Simulation summary

[DFT-r2SCAN] orthorhombic ordered MnGaAl0.5In0.5 (Pmm2, orthorhombic), Pmm2 ordering, 100% unlike pairs: net magnetization = 0.8 μB/atom
[DFT-HSE06] monoclinic NdPaC2 (P2/m, monoclinic) (remark: 4f moments left out; the magnetic order is undecided): net magnetization = 0.1 μB/atom
[DFT-r2SCAN] orthorhombic KIrTeO6 (Imma, orthorhombic): net magnetization = 0.0 μB/atom
[DFT-r2SCAN] hexagonal La2PdAs2 (P6_3/mmc, hexagonal): net magnetization = 0.0 μB/atom
[r²SCAN+rVV10] rhombohedral Cs3NpPu3Te8 (R-3m, rhombohedral): net magnetization = 1.2 μB/atom
[DFT-r2SCAN] monoclinic Ti2Ta8Ru (C2/m, monoclinic): net magnetization = 0.0 μB/atom
[DFT-r2SCAN] trigonal Mg3Nb6O11 (P-3m1, trigonal): net magnetization = 0.0 μB/atom
[r²SCAN+rVV10] trigonal FeSc2TaS6 (P312, trigonal): net magnetization = 0.0 μB/atom
[r²SCAN+U] monoclinic Sr2CoSbO6 (P2_1/c, monoclinic): net magnetization = 0.0 μB/atom
[r²SCAN+rVV10] cubic RaTiO3 (Pm-3m, cubic): net magnetization = 0.0 μB/atom
[DFT-r2SCAN] cubic TiFe4Cu (F-43m, cubic): net magnetization = 1.4 μB/atom
[r²SCAN+U+rVV10] orthorhombic ZrMoO2F6 (Amm2, orthorhombic): net magnetization = 0.0 μB/atom